DFT results

C15 NbCr2 (Fd-3m) by optB86b-vdW -> cell volume (24 atoms) 328.8 Å³
K2CuP (Cmcm) by optB86b-vdW -> unit cell volume 408.2 Å³, number of formula units Z 4
Sr2CaO3 (P-3m1) by r²SCAN -> unit-cell volume (6 atoms) 95.94 Å³
LiBaGe2 (Pnma) by PBE -> unit cell volume 414.7 Å³, number of atoms in the cell 16, volume per atom 25.92 Å³
RhVS3 (P3m1) by r2SCAN+rVV10 -> volume of the unit cell 80.80 Å³, number of formula units Z 1
Ag2HgGeTe4 (I-42m) by r2SCAN+rVV10 -> volume of the unit cell (16 atoms) 506.2 Å³, volume per atom 31.64 Å³
NbVP2 (Imm2) by PBE -> cell volume (Z = 2) 117.5 Å³, volume per atom 14.69 Å³
V3Mo2 (I4/mmm) by HSE12+SOC -> unit cell volume 137.9 Å³, number of atoms in the cell 10, volume per atom 13.79 Å³
CdGaPS (R3m) by r²SCAN -> unit cell volume (hexagonal axes, 12 atoms) 283.3 Å³, volume per atom 23.61 Å³
Y3MgRh2 (Ibam) by r²SCAN -> cell volume V (Z = 4) 601.7 Å³
Sc2ZrN2S2 (P-6m2) by r²SCAN -> unit-cell volume (7 atoms) 119.1 Å³, volume per atom 17.01 Å³
Y2PdAs2 (P63mc) by r2SCAN+D3(BJ) -> conventional cell volume (Z = 2) 216.3 Å³, volume per atom 21.63 Å³
MoReS2Se2 (Cm) by PBE+D3(BJ) -> conventional cell volume (12 atoms) 216.8 Å³, volume per atom 18.07 Å³
YbSe (Pm-3m) by HSE06 -> unit cell volume 48.81 Å³, number of formula units Z 1
Ag4Ga4Se7S (P1) by SevenNet-0 (machine-learned potential) -> unit cell volume 406.4 Å³, number of atoms in the cell 16
cubic CsPbF3 (Pm-3m) by SevenNet-0 (machine-learned potential) -> cell volume V 117.6 Å³, number of formula units Z 1
InTi4NiSe8 (F-43m) by PBEsol -> cell volume (56 atoms) 1174 Å³
La2Zr2SiO9 (C2/m) by r²SCAN -> volume of the unit cell 774.6 Å³, number of formula units Z 4
MgZn3S2Te2 (Pm) by r²SCAN -> conventional cell volume 196.8 Å³, number of formula units Z 1, volume per atom 24.60 Å³
Ti2Nb4HgIn (Pmmm) by r²SCAN -> cell volume 146.1 Å³, number of atoms in the cell 8, volume per atom 18.26 Å³
CrMn2Pd (Pmma) by r²SCAN -> unit cell volume (16 atoms) 232.6 Å³
K4Ni7In2 (R-3m) by PBE -> unit cell volume (hexagonal axes, Z = 3) 906.8 Å³
MgRh4Al3 (I41/amd) by r²SCAN -> unit cell volume (Z = 4) 430.6 Å³, volume per atom 13.45 Å³
alpha-Mg3Sb2 by PBE -> volume of the conventional unit cell 132.9 Å³, number of atoms in the cell 5